DFT results

compound; space group; system; method; result; experimental value
tetragonal Th2BiSb; P4/mmm, #123; -; r2SCAN, harmonic; "ratio of the lowest phonon gap's upper edge to its lower (1 if there is no gap) by r2SCAN 1.11; zero-point energy by r2SCAN 17.2 meV per atom; vibrational entropy at 298 K by r2SCAN 192.4 J/(mol K)"; -
orthorhombic KCu2F5; Cmmm, #65; -; harmonic phonons (r2SCAN, with PBEsol's Born charges); "ratio of the lowest phonon gap's upper edge to its lower (1 if there is no gap) by r2SCAN 1; zero-point energy by r2SCAN 43.4 meV per atom; vibrational entropy at 298 K by r2SCAN 226.4 J/(mol K); harmonic heat capacity at 298 K by r2SCAN 175.2 J/(mol K)"; -
BaPtSb; P-6m2; element: Sb; r2SCAN+rVV10, harmonic; "ratio of the lowest phonon gap's upper edge to its lower (1 if there is no gap) by r2SCAN 1.36; zero-point energy by r2SCAN 17.4 meV per atom; vibrational entropy at 298 K by r2SCAN 144.3 J/(mol K); mean frequency of Sb's vibrations by r2SCAN 121 cm⁻¹; mean force constant of Sb by r2SCAN 128 N/m; root-mean-square displacement of Sb along one axis at 0 K by r2SCAN 0.0399 Å"; -
RbOH·2H2O; P4mm; -; r2SCAN+rVV10, harmonic; "ratio of the lowest phonon gap's upper edge to its lower (1 if there is no gap) by r2SCAN 1.17; zero-point energy by r2SCAN 194.9 meV per atom; vibrational entropy at 298 K by r2SCAN 148.5 J/(mol K); harmonic heat capacity at 298 K by r2SCAN 116.1 J/(mol K)"; -
tetragonal Bi2AcO4Cl; P4/mmm, #123; -; r2SCAN+rVV10, harmonic; "ratio of the lowest phonon gap's upper edge to its lower (1 if there is no gap) by r2SCAN 1; zero-point energy by r2SCAN 43.9 meV per atom; vibrational entropy at 298 K by r2SCAN 236.0 J/(mol K); harmonic heat capacity at 298 K by r2SCAN 174.4 J/(mol K)"; -
tetragonal SrMgPd; P4/nmm, #129; -; r2SCAN, harmonic; "ratio of the lowest phonon gap's upper edge to its lower (1 if there is no gap) by r2SCAN 1.2; zero-point energy by r2SCAN 24.5 meV per atom; vibrational entropy at 298 K by r2SCAN 120.6 J/(mol K)"; -
orthorhombic ZnGeN2; Pna21; element: Ge; r2SCAN+rVV10, harmonic; "ratio of the lowest phonon gap's upper edge to its lower (1 if there is no gap) by r2SCAN 1.35; zero-point energy by r2SCAN 77.8 meV per atom; vibrational entropy at 298 K by r2SCAN 67.2 J/(mol K); mean frequency of Ge's vibrations by r2SCAN 284 cm⁻¹; mean force constant of Ge by r2SCAN 455 N/m; root-mean-square displacement of Ge along one axis at 0 K by r2SCAN 0.0326 Å"; -
VCoGe; F-43m; element: Ge; r2SCAN, harmonic; "ratio of the lowest phonon gap's upper edge to its lower (1 if there is no gap) by r2SCAN 1; zero-point energy by r2SCAN 44.8 meV per atom; vibrational entropy at 298 K by r2SCAN 72.0 J/(mol K); harmonic heat capacity at 298 K by r2SCAN 66.6 J/(mol K); mean frequency of Ge's vibrations by r2SCAN 209 cm⁻¹; root-mean-square displacement of Ge along one axis at 298 K by r2SCAN 0.061 Å"; -
Sr3WO4F4; P-43m; -; r2SCAN, harmonic; "ratio of the lowest phonon gap's upper edge to its lower (1 if there is no gap) by r2SCAN 1.23; zero-point energy by r2SCAN 53.0 meV per atom; vibrational entropy at 298 K by r2SCAN 319 J/(mol K)"; -
triclinic LiBeBO3; P-1, #2; -; r2SCAN, harmonic; "ratio of the lowest phonon gap's upper edge to its lower (1 if there is no gap) by r2SCAN 1.05; zero-point energy by r2SCAN 112.4 meV per atom; vibrational entropy at 298 K by r2SCAN 63.6 J/(mol K)"; -
Ti2Os; I4/mmm; -; r2SCAN+rVV10, harmonic; "ratio of the lowest phonon gap's upper edge to its lower (1 if there is no gap) by r2SCAN 1; zero-point energy by r2SCAN 38.1 meV per atom; vibrational entropy at 298 K by r2SCAN 83.7 J/(mol K); harmonic heat capacity at 298 K by r2SCAN 68.7 J/(mol K)"; -
rock salt MgS; -; -; r2SCAN+rVV10, harmonic; "ratio of the lowest phonon gap's upper edge to its lower (1 if there is no gap) by r2SCAN 1; zero-point energy by r2SCAN 43.0 meV per atom; vibrational entropy at 298 K by r2SCAN 49.4 J/(mol K)"; standard entropy = 50.33 J/(mol K) (298.15 K)
tetragonal LaIr2Ge2; P4/nmm, #129; element: Ge; r2SCAN, harmonic; "ratio of the lowest phonon gap's upper edge to its lower (1 if there is no gap) by r2SCAN 1.11; zero-point energy by r2SCAN 26.6 meV per atom; vibrational entropy at 298 K by r2SCAN 186.5 J/(mol K); mean frequency of Ge's vibrations by r2SCAN 191 cm⁻¹; mean force constant of Ge by r2SCAN 167 N/m; root-mean-square displacement of Ge along one axis at 0 K by r2SCAN 0.038 Å"; -
Fr2PoI4Br2; I4/mmm; -; r2SCAN+rVV10, harmonic; "ratio of the lowest phonon gap's upper edge to its lower (1 if there is no gap) by r2SCAN 1.5; zero-point energy by r2SCAN 12.4 meV per atom; vibrational entropy at 298 K by r2SCAN 524.7 J/(mol K)"; -
ZrTiTe4; P-3m1; -; r2SCAN+rVV10, harmonic; "ratio of the lowest phonon gap's upper edge to its lower (1 if there is no gap) by r2SCAN 1; zero-point energy by r2SCAN 22.6 meV per atom; vibrational entropy at 298 K by r2SCAN 244.2 J/(mol K); harmonic heat capacity at 298 K by r2SCAN 144.6 J/(mol K)"; -
cubic YCu3Al4O12; Im-3, #204; -; r2SCAN, harmonic; "ratio of the lowest phonon gap's upper edge to its lower (1 if there is no gap) by r2SCAN 1; zero-point energy by r2SCAN 81.9 meV per atom; vibrational entropy at 298 K by r2SCAN 266 J/(mol K)"; -
CsK4Cl5; Pmmn; -; r2SCAN+rVV10, harmonic; "ratio of the lowest phonon gap's upper edge to its lower (1 if there is no gap) by r2SCAN 1; zero-point energy by r2SCAN 20.9 meV per atom; vibrational entropy at 298 K by r2SCAN 427 J/(mol K); harmonic heat capacity at 298 K by r2SCAN 243 J/(mol K)"; -
monoclinic Zn2(NH2)F3; Cm, #8; -; r2SCAN+rVV10, harmonic; "ratio of the lowest phonon gap's upper edge to its lower (1 if there is no gap) by r2SCAN 1.03; zero-point energy by r2SCAN 119.8 meV per atom; vibrational entropy at 298 K by r2SCAN 168.8 J/(mol K)"; -
tetragonal BaAgO2; P4/mmm, #123; -; r2SCAN, harmonic; "ratio of the lowest phonon gap's upper edge to its lower (1 if there is no gap) by r2SCAN 1; zero-point energy by r2SCAN 37.9 meV per atom; vibrational entropy at 298 K by r2SCAN 123.2 J/(mol K)"; -
trigonal Tb5O4I3Cl4; P3, #143; -; r2SCAN+rVV10, harmonic; "ratio of the lowest phonon gap's upper edge to its lower (1 if there is no gap) by r2SCAN 1.04; zero-point energy by r2SCAN 39.3 meV per atom; vibrational entropy at 298 K by r2SCAN 528 J/(mol K)"; -
trigonal Rb2BaO2; P-3m1, #164; element: Ba; r2SCAN+rVV10, harmonic; "ratio of the lowest phonon gap's upper edge to its lower (1 if there is no gap) by r2SCAN 1.25; zero-point energy by r2SCAN 27.5 meV per atom; vibrational entropy at 298 K by r2SCAN 195.5 J/(mol K); harmonic heat capacity at 298 K by r2SCAN 118.0 J/(mol K); mean frequency of Ba's vibrations by r2SCAN 90 cm⁻¹; root-mean-square displacement of Ba along one axis at 298 K by r2SCAN with dispersion forces 0.124 Å"; -
KTaTe2; R3m; element: Te; r2SCAN+rVV10, harmonic; "ratio of the lowest phonon gap's upper edge to its lower (1 if there is no gap) by r2SCAN 1; zero-point energy by r2SCAN 24.1 meV per atom; vibrational entropy at 298 K by r2SCAN 157.2 J/(mol K); mean frequency of Te's vibrations by r2SCAN 132 cm⁻¹; mean force constant of Te by r2SCAN 148 N/m; root-mean-square displacement of Te along one axis at 0 K by r2SCAN 0.0353 Å"; -
double perovskite La2MgGeO6; -; element: La; r2SCAN, harmonic; "ratio of the lowest phonon gap's upper edge to its lower (1 if there is no gap) by r2SCAN 1.07; zero-point energy by r2SCAN 63.5 meV per atom; vibrational entropy at 298 K by r2SCAN 203 J/(mol K); mean frequency of La's vibrations by r2SCAN 130 cm⁻¹; mean force constant of La by r2SCAN 184 N/m; root-mean-square displacement of La along one axis at 0 K by r2SCAN 0.0333 Å"; -
orthorhombic RbPdTlP2; Cmcm, #63; element: Rb; r2SCAN, harmonic; "ratio of the lowest phonon gap's upper edge to its lower (1 if there is no gap) by r2SCAN 1.72; zero-point energy by r2SCAN 25.4 meV per atom; vibrational entropy at 298 K by r2SCAN 227.5 J/(mol K); mean frequency of Rb's vibrations by r2SCAN 63 cm⁻¹; mean force constant of Rb by r2SCAN 23 N/m"; -